According to r2SCAN+rVV10, silicon phosphide in R3m has a cell volume V (hexagonal axes) of 245.8 Å³, a number of atoms in the cell of 12 and a volume per atom of 20.48 Å³.
At the PBEsol level, RuRb<sub>4</sub>S<sub>4</sub> in P-43m shows a cell volume V (9 atoms) of 282.1 Å³.
At the r2SCAN level, CdAgCsSe<sub>2</sub> in I-4m2 shows a cell volume V (Z = 2) of 293.1 Å³.
According to LDA, CsCl-type AgLi in Pm-3m has a cell volume V of 28.53 Å³ and a number of formula units Z of 1.
According to r2SCAN, AgB<sub>2</sub>S<sub>4</sub>O<sub>16</sub> in P-1 has a cell volume V (Z = 1) of 298.3 Å³ and a volume per atom of 12.97 Å³.
At the r2SCAN level, Ti<sub>3</sub>Rb<sub>2</sub>O<sub>7</sub> in P2<sub>1</sub>/m shows a cell volume V (Z = 2) of 337.0 Å³.
According to r2SCAN+rVV10, zinc-blende CdTe in F-43m has a cell volume V (8 atoms) of 277.2 Å³.
At the r2SCAN level, Sr2Mg7 in R-3m shows a cell volume V (hexagonal axes) of 1570 Å³ and a number of atoms in the cell of 54.
According to r2SCAN, Fe<sub>8</sub>TiHf<sub>3</sub> in R3m (remark: doubtful) has a cell volume V (hexagonal axes, 36 atoms) of 510.8 Å³ and a volume per atom of 14.19 Å³.
At the SOGGA level, AlCuMg<sub>2</sub>Se<sub>4</sub> in I-42m shows a cell volume V (16 atoms) of 375.2 Å³.
According to HSE06, NiWP in P-62m has a cell volume V (Z = 3) of 108.7 Å³.
At the r2SCAN+rVV10 level, SnBrCl in R-3 shows a cell volume V (hexagonal axes, 54 atoms) of 2045 Å³ and a volume per atom of 37.87 Å³.
According to r2SCAN+U+rVV10, hematite (ferric oxide) has a cell volume V (hexagonal axes, 30 atoms) of 302.1 Å³ and a volume per atom of 10.07 Å³.
According to r2SCAN, bismuth oxyfluoride in Pbcm has a cell volume V of 177.1 Å³, a number of formula units Z of 4 and a volume per atom of 14.76 Å³.
At the r2SCAN level, dysprosium diselenide in P4/nmm shows a cell volume V of 136.3 Å³ and a number of formula units Z of 2.
At the r2SCAN level, Hf5Zr2N2 in C2/m shows a cell volume V (18 atoms) of 327.1 Å³ and a volume per atom of 18.17 Å³.
According to vdW-DF3-opt1, MgNi3B in Pm-3m has a cell volume V of 55.81 Å³ and a number of atoms in the cell of 5.
At the PET-OMAD-S (machine-learned potential) level, Cs3Br2Cl in P-3m1 shows a cell volume V of 219.8 Å³ and a number of formula units Z of 1.
At the r2SCAN level, bcc tantalum shows a cell volume V of 36.22 Å³ and a number of atoms in the cell of 2.
At the PBE level, Sn<sub>8</sub>CaBa<sub>7</sub>O<sub>24</sub> in Pm-3m shows a cell volume V of 578.8 Å³ and a number of formula units Z of 1.
At the SevenNet-l3i5 (machine-learned potential) level, Au<sub>3</sub>Li<sub>2</sub>Er in P4/mmm (remark: not the ground state) shows a cell volume V of 111.6 Å³, a number of formula units Z of 1 and a volume per atom of 18.59 Å³.
At the HISS level, CoTa in Pnma shows a cell volume V (Z = 4) of 110.9 Å³.
According to PBEsol, EuCdSn in P63mc has a cell volume V (Z = 2) of 157.0 Å³.
At the r2SCAN level, CrMnCoSi in F-43m shows a cell volume V (16 atoms) of 187.2 Å³.